formula	symmetry	method	result
intermetallic RuPt2Zn	No. 119	GGA-PBEsol	second-order elastic constant C13 210.2 GPa; second-order elastic constant C33 344.2 GPa; second-order elastic constant C44 132.8 GPa; unscreened plasma energy averaged over polarisation directions 3.064 eV; ħω_p,ab 3.224 eV; Drude ħω_p (c-axis component) 2.717 eV
intermetallic Mn2Pd9Ga	No. 123	r²SCAN	magnetic moment at the Mn site 4.16 μ_B
Eu2MoO6 (europium molybdenum oxide)	No. 15	r²SCAN	theoretical E_g 0.00 eV
Nb4N3 (niobium nitride)	No. 166	HSE	cell volume per atom 11.8 Å^3/atom
Cs2BaCd2Se4	C2/m	B3LYP	theoretical minimum direct band gap 2.761 eV
Na2SrOsO6 (sodium strontium osmium oxide)	No. 14	r²SCAN	CBM effective mass 0.87 m_e
La2MnRhO6 (lanthanum manganese rhodium oxide)	No. 12	r²SCAN+U	highest spin moment in any atom-centred sphere 3.33 μ_B
ordered MgIn4.5Ga0.5	No. 123	r²SCAN	unscreened Drude plasma energy 7.79 eV; lowest bare plasma energy over all polarisations 7.47 eV; energy of the lowest-lying plasmon 11.40 eV; localised surface plasmon Q factor (−ε_1/ε_2) for 633 nm light 3.0; absorptance averaged over the solar spectrum in the opaque limit 9 %; daylight transmission at 10 nm thickness 14 %
LiTlPbCl4 (lithium thallium lead chloride)	No. 11	r²SCAN+rVV10 shifted to the HSE06 gap	refractive index at 589 nm for light polarized along b 2.03; refractive index at 589 nm nearly parallel to a* 2.06; 589 nm refractive index for polarization 4° off the c-axis 2.13
Cu3S2Se2Ta	No. 35	r²SCAN + spin-orbit coupling	σ/τ at zero doping and T = 900 K 0.00012 ×10¹⁸ per Ω m s
Ge3Li2NiO8	No. 212	r²SCAN+U	E_hull 0.0 meV atom⁻¹; density 5.06 g/cm^3
Ag3VO4 (silver vanadium oxide)	No. 15	optB86b-vdW	theoretical min. direct gap 1.16 eV